DFT results

At the r2SCAN+rVV10 level, cubic YPd3(111) on hexagonal ScAl3C3(0001) (remark: this method failed a lab check: work of separation) shows a work of interfacial separation of 1.97 J/m^2.